DFT results

compound, space group, case, method, result, lab value
trigonal BaZrAs2O8, P-3, -, HSE06+BSE, lowest direct exciton binding energy 1.065 eV; E_opt (first bright exciton) 4.976 eV; n(589 nm) with excitonic effects 1.884, -
Cs3WO3F3, R3, -, HSE06+BSE, lowest direct exciton binding energy 3.040 eV; E_opt (first bright exciton) 4.521 eV; n(589 nm) with excitonic effects 1.741, -
rhombohedral K3TeO3F3, R3, +1.5% biaxial strain parallel to (0001), HSE06+BSE, lowest direct exciton binding energy 2.629 eV; E_opt (first bright exciton) 3.030 eV, -
tetragonal BaSO4, I4_1/amd, -, HSE06+BSE, lowest direct exciton binding energy 1.083 eV; n(589 nm) with excitonic effects 1.710, "BaSO4 (baryte, Pnma): refractive index = 1.648 (at 589.3 nm)"